At the PET-OMat-S (machine-learned potential) level, LaAu2Cd (Fm-3m) shows a unit-cell volume of 378.2 Å³ and a number of atoms in the cell of 16. According to MACE-MPA-0 (machine-learned potential), Sr3Mn2O5Br2 (I4/mmm) (remark: doubtful: it relaxed to a cell whose proportions differ from the given one's by over 8%) has a cell volume V of 467.7 Å³, a number of atoms in the cell of 24 and a volume per atom of 19.49 Å³.